CuAgBaSe₂ (Pnma, orthorhombic) was studied in r2SCAN, where its total spin moment equals 0.00 μB/formula unit. Within WC, cubic RuSrO₃ (Pm-3m, cubic) is found to have a total spin moment of 1.38 μB/formula unit. SrRb₂Ge₄ (R3m, rhombohedral) was studied in HSE06, where its total spin moment equals 0.00 μB/formula unit. Y6In3O2 (I4/mmm) was studied in r2SCAN, where its total spin moment equals 0.00 μB/formula unit.